{"formula": "C1 Cd1 Cs1 F1 O3", "sg": "P-6m2, hexagonal", "xc": "PBEsol", "volume of the unit cell (Z = 1) [Å³]": 109.0, "volume per atom [Å³]": 15.57}
{"formula": "Ca1 Pd3 Pt2", "sg": "P6/mmm, hexagonal", "xc": "r2SCAN", "volume of the unit cell (Z = 1) [Å³]": 107.9}
{"formula": "Hf1 O6 Sn1 Zn2", "sg": "R3, rhombohedral", "xc": "SevenNet-l3i5+D3(BJ) (machine-learned potential)", "volume of the unit cell (hexagonal axes) [Å³]": 348.1, "number of formula units Z": 3}
{"formula": "Li1 O8 Ta3", "sg": "Cm, monoclinic", "xc": "SCAN+rVV10", "volume of the unit cell (Z = 2) [Å³]": 315.5}
{"formula": "HgIn2Se4", "sg": "I-4", "xc": "BEEF-vdW", "volume of the unit cell [Å³]": 437.2, "number of atoms in the cell": 14}
{"formula": "At1 La3 O4", "sg": "P4/mmm, tetragonal", "xc": "PBEsol", "volume of the unit cell (Z = 1) [Å³]": 165.1}
{"formula": "LiInS2 (lithium thioindate)", "sg": "I41/amd, tetragonal", "xc": "PBEsol", "volume of the unit cell (16 atoms) [Å³]": 296.7, "volume per atom [Å³]": 18.54}
{"formula": "Cu1 Rh1 W2", "sg": "Pmm2, orthorhombic", "xc": "r2SCAN+SOC", "volume of the unit cell (4 atoms) [Å³]": 56.87}
{"formula": "C2H6Se6", "sg": "P21/c, monoclinic", "xc": "PET-OMAD-S+D3(BJ) (machine-learned potential)", "volume of the unit cell (Z = 2) [Å³]": 422.1, "volume per atom [Å³]": 15.08}
{"formula": "ZnNiO2", "sg": "Pmmm", "xc": "PET-OMat-S (machine-learned potential)", "volume of the unit cell (Z = 1) [Å³]": 39.31}
{"formula": "Ba2 O1 Rb1 Sb1", "sg": "P4/mmm, tetragonal", "xc": "r2SCAN", "volume of the unit cell (Z = 1) [Å³]": 160.4, "volume per atom [Å³]": 32.07}
{"formula": "Cs2CaCl4", "sg": "I4/mmm", "xc": "PBEsol", "volume of the unit cell (Z = 2) [Å³]": 482.8, "volume per atom [Å³]": 34.48}